Calculated properties

Task: estimate the r2SCAN meta-GGA result for Sc4Pt3Sn (R-3m).
Answer: energy above the hull (EAH) 68 meV per atom, cohesive energy of the solid 5.67 eV atom⁻¹, DOS(EF) 0.58 per eV per atom, bare electronic specific heat coefficient γ 10.88 mJ/(mol K²), density ρ 9.75 g/cc and formation energy with SOC -1.091 eV atom⁻¹

Task: estimate the r2SCAN+rVV10 result for trigonal PtAuBi2 (P-3m1, trigonal).
Answer: energy above the hull (EAH) 43 meV per atom, cohesive energy of the solid 3.92 eV atom⁻¹, DOS(EF) 0.42 per eV per atom, bare electronic specific heat coefficient γ 4.00 mJ/(mol K²), density ρ 13.97 g/cc and formation energy with SOC -0.073 eV atom⁻¹

Q: What does r2SCAN meta-GGA give for monoclinic MnNi2Zn2 (C2/m, monoclinic)?
A: The energy above the hull (EAH) is 48 meV per atom, the cohesive energy of the solid is 3.30 eV atom⁻¹, the DOS(EF) is 0.40 per eV per atom, the bare electronic specific heat coefficient γ is 4.75 mJ/(mol K²) and the density ρ is 8.29 g/cc.

Q: What does r2SCAN meta-GGA give for orthorhombic Y11Mg9Pt4 (Cmmm, orthorhombic)?
A: The energy above the hull (EAH) is 0.0 meV per atom, the cohesive energy of the solid is 4.04 eV atom⁻¹, the DOS(EF) is 0.86 per eV per atom, the bare electronic specific heat coefficient γ is 48.7 mJ/(mol K²), the density ρ is 5.40 g/cc and the formation energy with SOC is -0.561 eV atom⁻¹.

Task: estimate the r2SCAN meta-GGA result for rhombohedral Y2Ir5B2 (R-3m, rhombohedral).
Answer: energy above the hull (EAH) 0.0 meV per atom, cohesive energy of the solid 7.06 eV atom⁻¹, DOS(EF) 0.34 per eV per atom, bare electronic specific heat coefficient γ 7.29 mJ/(mol K²), density ρ 14.31 g/cc and formation energy with SOC -0.806 eV atom⁻¹

Task: estimate the r2SCAN meta-GGA result for monoclinic Y4RhGa (C2/c, monoclinic).
Answer: energy above the hull (EAH) 68 meV per atom, cohesive energy of the solid 4.67 eV atom⁻¹, DOS(EF) 0.64 per eV per atom, bare electronic specific heat coefficient γ 9.12 mJ/(mol K²) and density ρ 5.54 g/cc

Q: What does r2SCAN meta-GGA give for tetragonal RhPd3Pt4 (I4/mmm, tetragonal)?
A: The energy above the hull (EAH) is 15 meV per atom, the cohesive energy of the solid is 5.08 eV atom⁻¹, the DOS(EF) is 1.49 per eV per atom, the bare electronic specific heat coefficient γ is 28.08 mJ/(mol K²), the density ρ is 16.67 g/cc and the formation energy with SOC is -0.029 eV atom⁻¹.

Task: estimate the r2SCAN meta-GGA result for Y5Cu (C2/m).
Answer: energy above the hull (EAH) 67 meV per atom, cohesive energy of the solid 4.10 eV atom⁻¹, DOS(EF) 0.88 per eV per atom, bare electronic specific heat coefficient γ 12.42 mJ/(mol K²) and density ρ 4.80 g/cc

Task: estimate the r2SCAN meta-GGA result for monoclinic CrNiPd4 (C2/m, monoclinic).
Answer: energy above the hull (EAH) 51 meV per atom, cohesive energy of the solid 4.15 eV atom⁻¹, DOS(EF) 0.87 per eV per atom, bare electronic specific heat coefficient γ 12.24 mJ/(mol K²) and density ρ 10.45 g/cc

Q: What does r2SCAN meta-GGA give for monoclinic La2C2Se (C2/c, monoclinic)?
A: The energy above the hull (EAH) is 0.0 meV per atom, the cohesive energy of the solid is 6.27 eV atom⁻¹, the DOS(EF) is 0.27 per eV per atom, the bare electronic specific heat coefficient γ is 3.20 mJ/(mol K²) and the density ρ is 5.77 g/cc.

As measured, Am (P63/mmc) has a cohesive energy of 284 kJ/mol, or 2.94 eV per atom (atomisation enthalpy), a Sommerfeld coefficient of 2 mJ/(mol K²) (approximate, specific heat) and a density of 13.67 g/cm³ (α, 293 K).
Q: What does r2SCAN meta-GGA give for Am (P63/mmc)?
A: The energy above the hull (EAH) is 0.0 meV per atom, the cohesive energy of the solid is 2.29 eV atom⁻¹, the DOS(EF) is 1.02 per eV per atom, the bare electronic specific heat coefficient γ is 2.40 mJ/(mol K²) and the density ρ is 11.96 g/cc.

When TiTe2 (CdI2 type, P-3m1) is measured, the density is 6.26 g/cm³ (X-ray diffraction). When TiTe2 (P-3m1) is measured, the cohesive energy is 3.84 eV per atom (heats of formation) and the formation enthalpy is -50.9 kcal/mol.
Task: estimate the r2SCAN+rVV10 result for hexagonal TiTe2 (P63mc, hexagonal).
Answer: energy above the hull (EAH) 7 meV per atom, cohesive energy of the solid 4.13 eV atom⁻¹, DOS(EF) 0.45 per eV per atom, bare electronic specific heat coefficient γ 3.18 mJ/(mol K²), density ρ 6.03 g/cc and formation energy with SOC -0.821 eV atom⁻¹

Q: What does r2SCAN meta-GGA give for triclinic La5Co3 (P-1, triclinic)?
A: The energy above the hull (EAH) is 95 meV per atom, the cohesive energy of the solid is 4.20 eV atom⁻¹, the DOS(EF) is 0.80 per eV per atom, the bare electronic specific heat coefficient γ is 15.12 mJ/(mol K²) and the density ρ is 6.80 g/cc.

Task: estimate the r2SCAN+rVV10 result for orthorhombic Sr3Ir2Sb3 (Cmcm, orthorhombic).
Answer: energy above the hull (EAH) 87 meV per atom, cohesive energy of the solid 4.48 eV atom⁻¹, DOS(EF) 0.54 per eV per atom, bare electronic specific heat coefficient γ 10.24 mJ/(mol K²), density ρ 8.00 g/cc and formation energy with SOC -0.799 eV atom⁻¹

Q: What does r2SCAN meta-GGA give for hexagonal Zr2Ni3Zn (P63/mmc, hexagonal)?
A: The energy above the hull (EAH) is 63 meV per atom, the cohesive energy of the solid is 4.85 eV atom⁻¹, the DOS(EF) is 1.09 per eV per atom, the bare electronic specific heat coefficient γ is 15.42 mJ/(mol K²) and the density ρ is 8.21 g/cc.

Task: estimate the r2SCAN meta-GGA result for Zn8Al (I4/mmm).
Answer: energy above the hull (EAH) 46 meV per atom, cohesive energy of the solid 1.66 eV atom⁻¹, DOS(EF) 0.24 per eV per atom, bare electronic specific heat coefficient γ 5.13 mJ/(mol K²) and density ρ 6.77 g/cc

As measured, VH0.5 (alloy) has a Sommerfeld coefficient of 4.54 mJ/(mol K²).
Q: What does r2SCAN meta-GGA give for V2H (C2/m)?
A: The energy above the hull (EAH) is 9 meV per atom, the cohesive energy of the solid is 4.07 eV atom⁻¹, the DOS(EF) is 0.71 per eV per atom, the bare electronic specific heat coefficient γ is 5.01 mJ/(mol K²) and the density ρ is 6.00 g/cc.

Q: What does r2SCAN meta-GGA give for monoclinic Ba5IrAu2 (C2/c, monoclinic)?
A: The energy above the hull (EAH) is 34 meV per atom, the cohesive energy of the solid is 3.50 eV atom⁻¹, the DOS(EF) is 0.54 per eV per atom, the bare electronic specific heat coefficient γ is 10.16 mJ/(mol K²), the density ρ is 6.69 g/cc and the formation energy with SOC is -0.463 eV atom⁻¹.

Task: estimate the r2SCAN+rVV10 result for monoclinic HfNb2Se6 (C2/m, monoclinic).
Answer: energy above the hull (EAH) 52 meV per atom, cohesive energy of the solid 5.18 eV atom⁻¹, DOS(EF) 0.30 per eV per atom, bare electronic specific heat coefficient γ 6.30 mJ/(mol K²), density ρ 6.69 g/cc and formation energy with SOC -1.135 eV atom⁻¹

Q: What does r2SCAN meta-GGA give for orthorhombic Ca2Rh3 (Cmce, orthorhombic)?
A: The energy above the hull (EAH) is 72 meV per atom, the cohesive energy of the solid is 4.45 eV atom⁻¹, the DOS(EF) is 0.60 per eV per atom, the bare electronic specific heat coefficient γ is 7.05 mJ/(mol K²) and the density ρ is 6.36 g/cc.

Q: What does r2SCAN meta-GGA give for Ca2PdIn (P4/mmm)?
A: The energy above the hull (EAH) is 69 meV per atom, the cohesive energy of the solid is 3.26 eV atom⁻¹, the DOS(EF) is 0.45 per eV per atom, the bare electronic specific heat coefficient γ is 4.20 mJ/(mol K²) and the density ρ is 5.04 g/cc.

Task: estimate the r2SCAN meta-GGA result for CrAu5 (Cm).
Answer: energy above the hull (EAH) 42 meV per atom, cohesive energy of the solid 3.46 eV atom⁻¹, DOS(EF) 0.32 per eV per atom, bare electronic specific heat coefficient γ 4.56 mJ/(mol K²), density ρ 16.63 g/cc and formation energy with SOC -0.030 eV atom⁻¹

Q: What does r2SCAN meta-GGA give for Y2MgCu9 (R-3m)?
A: The energy above the hull (EAH) is 92 meV per atom, the cohesive energy of the solid is 3.87 eV atom⁻¹, the DOS(EF) is 0.48 per eV per atom, the bare electronic specific heat coefficient γ is 13.6 mJ/(mol K²) and the density ρ is 7.11 g/cc.

Q: What does r2SCAN meta-GGA give for cubic Lu6Cu23 (Fm-3m, cubic)?
A: The energy above the hull (EAH) is 24 meV per atom, the cohesive energy of the solid is 4.18 eV atom⁻¹, the DOS(EF) is 0.53 per eV per atom, the bare electronic specific heat coefficient γ is 36.2 mJ/(mol K²) and the density ρ is 9.91 g/cc.

Q: What does r2SCAN+rVV10 give for trigonal Sr3Rh2Pd2Sb4 (P-3m1, trigonal)?
A: The energy above the hull (EAH) is 82 meV per atom, the cohesive energy of the solid is 4.23 eV atom⁻¹, the DOS(EF) is 0.50 per eV per atom, the bare electronic specific heat coefficient γ is 13.0 mJ/(mol K²), the density ρ is 6.81 g/cc and the formation energy with SOC is -0.815 eV atom⁻¹.

Task: estimate the r2SCAN meta-GGA result for orthorhombic La5Ir2Sn2 (Cmce, orthorhombic).
Answer: energy above the hull (EAH) 107 meV per atom, cohesive energy of the solid 5.25 eV atom⁻¹, DOS(EF) 0.76 per eV per atom, bare electronic specific heat coefficient γ 16.11 mJ/(mol K²), density ρ 8.15 g/cc and formation energy with SOC -0.748 eV atom⁻¹

Q: What does r2SCAN meta-GGA give for CaPdAs (P63/mmc)?
A: The energy above the hull (EAH) is 10 meV per atom, the cohesive energy of the solid is 4.07 eV atom⁻¹, the DOS(EF) is 0.77 per eV per atom, the bare electronic specific heat coefficient γ is 5.43 mJ/(mol K²) and the density ρ is 5.73 g/cc.

Task: estimate the r2SCAN meta-GGA result for tetragonal ScHf4Zr4 (I4/mmm, tetragonal).
Answer: energy above the hull (EAH) 96 meV per atom, cohesive energy of the solid 5.73 eV atom⁻¹, DOS(EF) 1.39 per eV per atom, bare electronic specific heat coefficient γ 29.52 mJ/(mol K²), density ρ 9.00 g/cc and formation energy with SOC 0.069 eV atom⁻¹

Task: estimate the r2SCAN meta-GGA result for cubic ScMgPdAu (F-43m, cubic).
Answer: energy above the hull (EAH) 5 meV per atom, cohesive energy of the solid 4.12 eV atom⁻¹, DOS(EF) 0.51 per eV per atom, bare electronic specific heat coefficient γ 4.80 mJ/(mol K²), density ρ 8.79 g/cc and formation energy with SOC -0.815 eV atom⁻¹

Q: What does r2SCAN meta-GGA give for K4NaZn3F12 (Im-3m)?
A: The energy above the hull (EAH) is 0.0 meV per atom, the cohesive energy of the solid is 3.73 eV atom⁻¹, the DOS(EF) is 0.31 per eV per atom, the bare electronic specific heat coefficient γ is 14.6 mJ/(mol K²) and the density ρ is 3.69 g/cc.

Q: What does r2SCAN meta-GGA give for orthorhombic TaCoRhIr (Pmmm, orthorhombic)?
A: The energy above the hull (EAH) is 3 meV per atom, the cohesive energy of the solid is 6.82 eV atom⁻¹, the DOS(EF) is 0.45 per eV per atom, the bare electronic specific heat coefficient γ is 4.24 mJ/(mol K²), the density ρ is 15.89 g/cc and the formation energy with SOC is -0.509 eV atom⁻¹.

Q: What does r2SCAN meta-GGA give for CaPt2Zn3 (P6/mmm)?
A: The energy above the hull (EAH) is 24 meV per atom, the cohesive energy of the solid is 3.68 eV atom⁻¹, the DOS(EF) is 0.33 per eV per atom, the bare electronic specific heat coefficient γ is 4.68 mJ/(mol K²), the density ρ is 9.99 g/cc and the formation energy with SOC is -0.682 eV atom⁻¹.